DFT results

Eu1 Ge1 K1 S4 (#4); AM05; spin moment of Eu 6.36 μB